Task: estimate the DFT (PBEsol) result for trigonal ScAl2C2 in P-3m1, No. 164.
Answer: unit-cell volume 57.40 Å³ and number of formula units Z 1

Task: estimate the r2SCAN+rVV10 result for triclinic NaCr4Ru(CO)20(C2HNF2)3(CN)F2 in P1, No. 1.
Answer: conventional cell volume 940.4 Å³, number of formula units Z 1 and volume per atom 13.83 Å³

Q: What does DFT (PBEsol) give for orthorhombic In4AlP3As2 in Imm2, No. 44?
A: The volume of the conventional unit cell is 506.2 Å³ and the number of formula units Z is 2.

Q: What does DFT (r2SCAN) give for cubic Nb12AlGe2Sb in Fm-3, No. 202?
A: The volume of the unit cell is 1121 Å³ and the number of atoms in the cell is 64.

Task: estimate the PET-MAD-S 1.6 (machine-learned potential) result for tetragonal InGaSe2 in P4/mmm, No. 123.
Answer: volume of the conventional unit cell 92.17 Å³ and number of formula units Z 1

Q: What does DFT (PBE) give for tetragonal BeFeNi2 in P4/mmm, No. 123?
A: The volume of the conventional unit cell is 40.31 Å³, the number of atoms in the cell is 4 and the volume per atom is 10.08 Å³.

Task: estimate the DFT (PBE) result for tetragonal Mg2Mn5GeC2 in P4/mbm, No. 127.
Answer: cell volume V (20 atoms) 227.8 Å³

Q: What does hybrid DFT (HSE06) give for tetragonal AcNbO4 in I4_1/a, No. 88?
A: The unit cell volume is 365.5 Å³, the number of atoms in the cell is 24 and the volume per atom is 15.23 Å³.